First-principles data

Ba5B3O9Br [C2221, orthorhombic] / r2SCAN meta-GGA (remark: signs depend on the cell's orientation) / piezoelectric strain tensor component d14 1.7 pC/N / piezoelectric strain tensor component d25 21.9 pC/N / piezoelectric strain tensor component d36 -7.9 pC/N
MnInCr2O6 [P1] / r2SCAN+U and HSE06 (remark: signs depend on the cell's orientation) / piezoelectric strain tensor component d31 0.6 pC/N / piezoelectric strain tensor component d32 1.8 pC/N / piezoelectric strain tensor component d33 -4.8 pC/N / piezoelectric strain tensor component d34 -4.4 pC/N / piezoelectric strain tensor component d35 0.4 pC/N / piezoelectric strain tensor component d36 0.7 pC/N
CrAgS2 [R3m, rhombohedral] / r2SCAN and PBEsol+U (remark: signs depend on the cell's orientation) / piezoelectric strain tensor component d15 -9.5 pC/N / piezoelectric strain tensor component d22 -4.0 pC/N / piezoelectric strain tensor component d31 0.6 pC/N / piezoelectric strain tensor component d33 -2.4 pC/N
RhBiTe [P213, cubic] / r2SCAN meta-GGA (remark: signs depend on the cell's orientation) / piezoelectric strain tensor component d14 -5.3 pC/N
4H-CdBr2 / r2SCAN+rVV10 and r2SCAN (remark: signs depend on the cell's orientation) / piezoelectric strain tensor component d15 3.4 pC/N / piezoelectric strain tensor component d31 0.0 pC/N / piezoelectric strain tensor component d33 0.0 pC/N
W2Bi3SbO12 [P1, triclinic] / r2SCAN meta-GGA (remark: signs depend on the cell's orientation) / piezoelectric strain tensor component d11 -3.5 pC/N / piezoelectric strain tensor component d12 -7.3 pC/N / piezoelectric strain tensor component d13 10.8 pC/N / piezoelectric strain tensor component d14 -11.2 pC/N / piezoelectric strain tensor component d15 -6.1 pC/N / piezoelectric strain tensor component d16 -84.7 pC/N
Ba5Ir2O9 [P321] / r2SCAN meta-GGA (remark: signs depend on the cell's orientation) / piezoelectric strain tensor component d11 -0.6 pC/N / piezoelectric strain tensor component d14 0.3 pC/N